Ba2CuTaS6 (P-3m1) was studied in r2SCAN, where its bare plasma frequency ω$_{pl}$ equals 1.38 eV, its rms band velocity at the Fermi level equals 2.39 ×10⁵ m/s, its ρλ equals 66.9 ×10⁻¹⁶ Ω m², its plasma frequency along the direction where it is lowest equals 0.86 eV, its maximum plasma frequency equals 1.57 eV and its product of resistivity and electron mean free path along the most favourable axis equals 53.0 ×10⁻¹⁶ Ω m².

Within r2SCAN, monoclinic NbScSi$_{2}$ (P2/c) is found to have an imaginary part of the interband dielectric function at 3 eV of 13 and an imaginary part of the interband dielectric function at 5 eV of 10.

As measured, InMg2 (P-62m) has a band gap of 0 eV (a metal, no gap). Within HSE06, hexagonal InMg$_{2}$ (P$\bar{6}$2m) is found to have a calculated bandgap energy of 0.00 eV.

Valence-band holes in orthorhombic Bi$_{3}$O$_{7}$Sc (C222$_{1}$) was studied in r²SCAN + spin-orbit coupling (remark: The undoped crystal's own electrons and holes change the coefficient by 10 μV/K or more up to 10²⁰ per cm³ at 300 K, up to 10²¹ at 600 K and up to 10²¹ at 900 K, and the second set's often at heavier doping and lower temperature too. Those values, of which some even have their sign reversed, hang on the overlap, and on giving electrons and holes the same relaxation time. r2SCAN can close a real gap. HSE06 gives these bands a gap of 0.12 eV), where its Seebeck coefficient S at T = 300 K and doping concentration 1e+18 cm⁻³ equals -69 uV/K, its Seebeck coefficient S at T = 300 K and doping concentration 1e+19 cm⁻³ equals -64 uV/K, its Seebeck coefficient S at T = 300 K and doping concentration 1e+20 cm⁻³ equals 1 uV/K and its Seebeck coefficient S at T = 300 K and doping concentration 1e+21 cm⁻³ equals 80 uV/K.

LaI3 (Cmcm) was studied in r²SCAN+rVV10, where its energy of exfoliation equals 14.4 meV Å⁻² and its exfoliation energy per unit area without the van der Waals term equals 2.7 meV Å⁻².

Within r²SCAN + spin-orbit coupling, tetragonal CrFe$_{2}$Ir$_{9}$ (P4/mmm) is found to have an anisotropy constant K of -10.6 MJ/m³ and an anisotropy energy E$_{ani}$ of -3.6 meV per magnetic atom.

cubic AsBa$_{4}$S$_{3}$ (Pm$\bar{3}$m) (+3.6% equibiaxial strain in (111)) was studied in PBEsol+D3(BJ)+SOC, where its N(E) within ~0.2 eV of E$_{F}$ equals 0.538 states/eV per atom.

orthorhombic AlCuMg$_{14}$O$_{16}$ (Pmmm) was studied in r²SCAN + spin-orbit coupling, where its energy separation of the spin-split valence bands equals 0.00 meV, its coefficient α of the SOC-induced valence-band spin splitting equals 0.00 eV Å, its conduction band spin-splitting energy equals 0.00 meV and its conduction-band spin-splitting coefficient α equals 0.00 eV Å.

hexagonal Ba$_{5}$Cl$_{2}$O$_{9}$Ta$_{2}$ (P6$_{3}$/mmc) was studied in HSE06, where its optical dielectric constant equals 3.12, its refractive index (RI) equals 1.77, its optical birefringence equals 0.051, its below-gap reflectance equals 0.077 and its electronic polarizability equals 38.1 Å³ per formula unit.

N incorporated on the O sublattice (N$_{\mathrm{O}}$) in trirutile MgO$_{6}$Ta$_{2}$ (4f site at (0.31, 0.31, 0)) was studied in r²SCAN with HSE06 band edges (remark: further charges may be stable), where its unpaired-spin count for q = 0 equals 1 and its unpaired-spin count for q = -1 equals 0.00.

Electrons in YMoN3 (Ama2) was studied in r²SCAN + spin-orbit coupling (remark: The undoped crystal's own electrons and holes change the coefficient by 10 μV/K or more up to 10¹⁸ per cm³ at 900 K, and the second set's often at heavier doping and lower temperature too. Those values hang on the gap, and on giving electrons and holes the same relaxation time. r2SCAN usually makes a gap too narrow. HSE06 gives these bands a gap of 1.98 eV), where its peak τ-scaled power factor σS²/τ at 300 K equals 7.5 ×10¹⁰ W/(m K² s), its peak τ-scaled power factor σS²/τ at 600 K equals 14 ×10¹⁰ W/(m K² s) and its peak τ-scaled power factor σS²/τ at 900 K equals 20 ×10¹⁰ W/(m K² s).

Mn2ScO5 (Pbam) was studied in r²SCAN+U, where its average Bader charge of Mn equals 1.92 e, its average Bader charge of Sc equals 2.15 e and its average Bader charge of O equals -1.20 e.

Within r2SCAN, orthorhombic N$_{4}$Nb$_{2}$Y (Cmcm) is found to have a C$_{abs}$/V of a small sphere in water (400–700 nm) of 8.4 μm²/μm³ and a C$_{abs}$/V of a small sphere in water (700–1350 nm) of 6.3 μm²/μm³.

Within r²SCAN with HSE06 band edges, C incorporated on the P sublattice (C$_{\mathrm{P}}$) in monoclinic P$_{5}$Y (P2$_{1}$/m) (defect at 4f (0.38, 0.59, 0.05), synthesis conditions under which it forms most readily) is found to have a formation energy at the VBM for charge state +3 of 2.82 eV, a formation energy at the VBM for charge state +2 of 2.60 eV, a formation energy at the VBM for charge state +1 of 2.06 eV, a formation energy at the VBM for charge state 0 of 2.27 eV and a formation energy at the VBM for charge state -1 of 2.66 eV.

C14H9Cl2N3O3S (P-1) was studied in r²SCAN+rVV10, where its electron effective mass along a direction 9° from [110] equals 4.3 m_0 and its conduction-band effective mass along the [1$\bar{1}$0] axis equals 28 m_0.

Within r²SCAN+rVV10 shifted to the HSE06 gap, triclinic C$_{14}$H$_{9}$IN$_{2}$ (P$\bar{1}$) is found to have a calculated excess of the optical onset over the energy gap of 0.07 eV, a photon energy hν at the 10 per micron onset of direct absorption of 2.94 eV, a coefficient of direct absorption for 589 nm light of 0.00 per μm and a maximum theoretical PV efficiency for a 0.5-micrometer-thick absorber (direct absorption only) of 5.1 %.